{"compound": "Mn(BF4)2", "space_group": "C2/m", "method": "r2SCAN+U+rVV10", "Curie Weiss temperature [K]": -1.2}
{"compound": "GdTiO3Cl", "space_group": "C2/m", "method": "r²SCAN", "Curie Weiss temperature [K]": -0.76}
{"compound": "Mn2FeI6", "space_group": "C2/m", "method": "r2SCAN+U+rVV10", "Curie Weiss temperature [K]": -4.0}
{"compound": "Sc5InGa2", "space_group": "I4/mcm", "method": "r²SCAN", "Curie Weiss temperature [K]": 61}
{"compound": "farringtonite-type Co3(PO4)2", "space_group": "P2_1/c", "method": "r2SCAN+U", "Curie Weiss temperature [K]": -18, "experiment": "Curie-Weiss temperature = -20 K (magnetic susceptibility)"}
{"compound": "Ba3VO5", "space_group": "I4/mcm", "method": "r2SCAN+U", "Curie Weiss temperature [K]": -1.2}
{"compound": "BaMn(PO4)2", "space_group": "P-3", "method": "r2SCAN+U", "Curie Weiss temperature [K]": 3.9}
{"compound": "MnSb2F12", "space_group": "P-1", "method": "r2SCAN+U+rVV10", "Curie Weiss temperature [K]": -9.1}
{"compound": "RbGdNiO3", "space_group": "Cmcm", "method": "r2SCAN+U", "Curie Weiss temperature [K]": -57}